* Hf2Se5 [R-3m]: r2SCAN+rVV10 unit cell volume (hexagonal axes) 522.5 Å³, number of atoms in the cell 21
* Ba1 Mg1 Na2 O8 V2 [#164]: r²SCAN cell volume (Z = 1) 189.0 Å³
* rock-salt silver chloride [#225]: PET-MAD (a learned potential that was trained on r2SCAN), at its own relaxed structure and not DFT's conventional cell volume (Z = 4) 171.6 Å³
* Hf1 In1 Sc1 [#129]: PBEsol unit cell volume (6 atoms) 136.8 Å³
* Au1 Li3 [#221]: HISS conventional cell volume (4 atoms) 63.87 Å³
* Hf2Mo [P4/mmm]: MACE-MPA-0 (machine-learned potential) volume of the conventional unit cell (Z = 2) 119.2 Å³
* P1 Sb1 Sr1 [#129]: PET-MAD-S 1.6 (machine-learned potential) unit cell volume 173.6 Å³, number of atoms in the cell 6, volume per atom 28.93 Å³
* Hf1 S1 Te1 [#160]: PBE+D3(BJ) unit cell volume (hexagonal axes) 230.9 Å³, number of atoms in the cell 9, volume per atom 25.66 Å³
* 2H-copper scandium oxide: r2SCAN+rVV10 cell volume V 100.8 Å³, number of atoms in the cell 8, volume per atom 12.60 Å³
* ordered Sn0.5Si0.5N [#46]: PBEsol unit-cell volume 200.7 Å³, number of atoms in the cell 16, volume per atom 12.54 Å³
* kyawthuite (bismuth antimonate) [#15]: r2SCANh conventional cell volume 320.4 Å³, number of atoms in the cell 24
* TlMgScF6 [F-43m]: r2SCAN0 unit cell volume 526.3 Å³, number of atoms in the cell 36, volume per atom 14.62 Å³
* Ba1 Rh2 Zn3 [#63]: r²SCAN unit cell volume 464.9 Å³, number of atoms in the cell 24, volume per atom 19.37 Å³
* SiSn [R3m]: PET-OMat-S (machine-learned potential) unit cell volume (hexagonal axes) 667.9 Å³, number of formula units Z 12
* Ca1 O3 [#41]: PBEsol volume of the unit cell (16 atoms) 191.4 Å³, volume per atom 11.96 Å³
* Ruddlesden–Popper Sr3Ti2O7: rigid-ion Morse (force field) conventional cell volume (24 atoms) 315.0 Å³